Calculated properties

formula  space group  system  method  energy of formation [eV per atom]  experimental value
Au4Cd  I4/m, #87  -  DFT (r2SCAN)  -0.12  -
ZrICl  P3m1, #156  -  PBE+D3  -1.20  -
NaCuSe  P6_3mc, #186  -  DFT (r2SCAN)  -0.67  -
β-Cr2N  P-31m  no spin  DFT-PBE  -0.39  Cr2N (P-31m): formation enthalpy = -131.8 kJ/mol, or -0.4553 eV/atom (298.15 K)
Lu3Pu2B4  P-3m1, #164  -  DFT-PBE  -0.40  -
LiCr2F6  P4_2/mnm, #136  -  DFT (r2SCAN)  -2.99  -
CsNbS3  Cmc2_1, #36  -  r2SCAN+rVV10  -1.33  -
SrPbP2Se6  Pc, #7  -  r2SCAN+rVV10  -0.78  -